Computed values

trirutile iron tellurate, temperature: 300 K
functional: r2SCAN+U
lattice thermal conductivity along the a axis within a single 100 nm grain: 11 W/m-K
lattice thermal conductivity along the b axis within a single 100 nm grain: 11 W/m-K
lattice thermal conductivity along the c axis within a single 100 nm grain: 10 W/m-K

triclinic GaSe$_2$ [#1], temperature: 600 K
functional: r2SCAN+rVV10
lattice thermal conductivity along the a axis within a single 100 nm grain: 2.4 W/m-K
lattice thermal conductivity along the b axis within a single 100 nm grain: 0.90 W/m-K
lattice thermal conductivity along the c axis within a single 100 nm grain: 1.1 W/m-K

rhombohedral Y$_3$ScS$_6$ [#148], temperature: 300 K
functional: DFT-r2SCAN
lattice thermal conductivity along the a axis within a single 100 nm grain: 2.9 W/m-K
lattice thermal conductivity along the b axis within a single 100 nm grain: 2.9 W/m-K
lattice thermal conductivity along the c axis within a single 100 nm grain: 2.5 W/m-K

orthorhombic Ba$_3$Ga$_2$N$_4$ [#52], temperature: 300 K
functional: DFT-r2SCAN
lattice thermal conductivity along the a axis within a single 100 nm grain: 1.3 W/m-K
lattice thermal conductivity along the b axis within a single 100 nm grain: 2.8 W/m-K
lattice thermal conductivity along the c axis within a single 100 nm grain: 1.1 W/m-K

MnCr2SnO6 [R3], at 600 K
functional: r2SCAN+U
lattice thermal conductivity along the a axis within a single 100 nm grain: 4.5 W/m-K
lattice thermal conductivity along the b axis within a single 100 nm grain: 4.5 W/m-K
lattice thermal conductivity along the c axis within a single 100 nm grain: 4.3 W/m-K

silicon clathrate IV, temperature: 300 K
functional: DFT-r2SCAN
lattice thermal conductivity along the a axis within a single 100 nm grain: 9.6 W/m-K
lattice thermal conductivity along the b axis within a single 100 nm grain: 9.6 W/m-K
lattice thermal conductivity along the c axis within a single 100 nm grain: 10 W/m-K

orthorhombic Sr$_5$Si$_2$P$_6$ [#55], temperature: 300 K
functional: r2SCAN+rVV10
lattice thermal conductivity along the a axis within a single 100 nm grain: 1.6 W/m-K
lattice thermal conductivity along the b axis within a single 100 nm grain: 1.4 W/m-K
lattice thermal conductivity along the c axis within a single 100 nm grain: 4.2 W/m-K

LiGaS2 [Pna21], at 300 K
functional: DFT-r2SCAN
lattice thermal conductivity along the a axis within a single 100 nm grain: 5.9 W/m-K
lattice thermal conductivity along the b axis within a single 100 nm grain: 5.3 W/m-K
lattice thermal conductivity along the c axis within a single 100 nm grain: 6.8 W/m-K